| Compound | Space group | Method | Result |
|---|---|---|---|
| Ag2Pt3PdS6 | C2/m | r2SCAN meta-GGA | cell volume V (Z = 2) 448.6 Å³ |
| AlGaAs2 | P3m1 | PET-OMat-S (machine-learned potential) | cell volume V 189.4 Å³; number of formula units Z 2; volume per atom 23.67 Å³ |
| Re2ZnN4 | Pbcm | r2SCAN meta-GGA | cell volume V (28 atoms) 304.6 Å³; volume per atom 10.88 Å³ |
| TiTa7Fe4Ir6Sn8 | P-4m2 | DFT (PBEsol) | cell volume V (26 atoms) 461.8 Å³ |
| SnHf3CGe3 | P3m1 | MS-B86bl | cell volume V 197.5 Å³; number of formula units Z 1 |
| Ga3TiHfSb | Cmcm | r2SCAN meta-GGA | cell volume V (Z = 4) 434.2 Å³ |
| NaLiGa8 | C2/m | PET-OMat-S (machine-learned potential) | cell volume V 402.2 Å³; number of formula units Z 2; volume per atom 20.11 Å³ |
| Rh3Ir | P63/mmc | DFT (PBEsol) | cell volume V (8 atoms) 109.4 Å³ |